Hg2Zn4S3Se3 (P3m1) by Stillinger-Weber (force field) -> min. optical phonon freq. at Γ (imag. as negative) 32.27 cm^-1
Ba2MnS4 (I4/mmm) by r²SCAN + SOC -> magnetocrystalline anisotropy coefficient -0.11 MJ/m³, magnetic anisotropy ΔE -0.12 meV per magnetic atom, spin-only magnetisation 0.21 T